We ran r²SCAN on Y3PtAl3 (C2/m) and found that its orbital-resolved DOS at EF for Y 4d (eV⁻¹ per Y atom) is 0.77, its orbital-resolved DOS at EF for Pt 5d (eV⁻¹ per Pt atom) is 0.19 and its orbital-resolved DOS at EF for Al 3p (eV⁻¹ per Al atom) is 0.37.